At the DFT-r2SCAN level, C3H5N5O3Zn (Cc) shows a Kurtz–Perry effective second-harmonic generation coefficient d_KP of 2.04 pm/V, a largest nonlinear optical coefficient d with fundamental and second harmonic polarised in the same direction of 3.19 pm/V and a Miller's rule coefficient Δ of 0.353 pm/V.
At the DFT-r2SCAN level, titanium niobium oxide (TiNb2O7) (Cm) shows a Kurtz–Perry effective second-harmonic generation coefficient d_KP of 4.71 pm/V, a largest nonlinear optical coefficient d with fundamental and second harmonic polarised in the same direction of 10.6 pm/V and a Miller's rule coefficient Δ of 0.059 pm/V.
According to DFT-r2SCAN, ZnHf(SO4)3 (R3c) has a Kurtz–Perry effective second-harmonic generation coefficient d_KP of 0.81 pm/V, a largest nonlinear optical coefficient d with fundamental and second harmonic polarised in the same direction of 1.15 pm/V and a Miller's rule coefficient Δ of 0.202 pm/V.
At the DFT-r2SCAN level, YBi3V4O16 (C222) shows a Kurtz–Perry effective second-harmonic generation coefficient d_KP of 1.39 pm/V, a largest nonlinear optical coefficient d with fundamental and second harmonic polarised in the same direction of 1.89 pm/V and a Miller's rule coefficient Δ of 0.022 pm/V.
At the DFT-r2SCAN level, FeGe4P4 (P1) shows a Kurtz–Perry effective second-harmonic generation coefficient d_KP of 93.9 pm/V, a largest nonlinear optical coefficient d with fundamental and second harmonic polarised in the same direction of 178 pm/V and a Miller's rule coefficient Δ of 0.025 pm/V.
According to DFT-r2SCAN, Ti3Bi2La2O12 (Fmm2) has a Kurtz–Perry effective second-harmonic generation coefficient d_KP of 2.26 pm/V, a largest nonlinear optical coefficient d with fundamental and second harmonic polarised in the same direction of 3.80 pm/V and a Miller's rule coefficient Δ of 0.021 pm/V.
At the DFT-r2SCAN level, ordered MgTe0.5Se0.5 (R3m) shows a Kurtz–Perry effective second-harmonic generation coefficient d_KP of 5.29 pm/V, a largest nonlinear optical coefficient d with fundamental and second harmonic polarised in the same direction of 7.32 pm/V and a Miller's rule coefficient Δ of 0.107 pm/V.
According to DFT-r2SCAN, InNaBr4 (P212121) has a Kurtz–Perry effective second-harmonic generation coefficient d_KP of 0.56 pm/V, a largest nonlinear optical coefficient d with fundamental and second harmonic polarised in the same direction of 0.76 pm/V and a Miller's rule coefficient Δ of 0.049 pm/V.
According to DFT-r2SCAN, LiPN2 (I-42d) has a Kurtz–Perry effective second-harmonic generation coefficient d_KP of 2.61 pm/V, a largest nonlinear optical coefficient d with fundamental and second harmonic polarised in the same direction of 3.57 pm/V and a Miller's rule coefficient Δ of 0.098 pm/V.
At the DFT-r2SCAN level, Al4Y4O11 (Pm) shows a Kurtz–Perry effective second-harmonic generation coefficient d_KP of 5.01 pm/V, a largest nonlinear optical coefficient d with fundamental and second harmonic polarised in the same direction of 10.5 pm/V and a Miller's rule coefficient Δ of 0.103 pm/V.
At the DFT-r2SCAN level, ordered Mg0.5Zn0.5Te (P3m1) shows a Kurtz–Perry effective second-harmonic generation coefficient d_KP of 18.0 pm/V, a largest nonlinear optical coefficient d with fundamental and second harmonic polarised in the same direction of 25.3 pm/V and a Miller's rule coefficient Δ of 0.122 pm/V.
At the DFT-r2SCAN level, Ta6BaO16 (Amm2) shows a Kurtz–Perry effective second-harmonic generation coefficient d_KP of 1.42 pm/V, a largest nonlinear optical coefficient d with fundamental and second harmonic polarised in the same direction of 1.97 pm/V and a Miller's rule coefficient Δ of 0.022 pm/V.